{"formula": "tetragonal Ti₃Mn₂Ru", "sg": "P4/mmm", "xc": "r2SCAN", "elastic shear modulus [GPa]": 81.7, "elastic modulus (E) [GPa]": 193, "Poisson's ratio σ": 0.18, "ρ [g/cm3]": 6.99, "inverse volume compressibility [GPa]": 101, "universal anisotropic index": 0.14}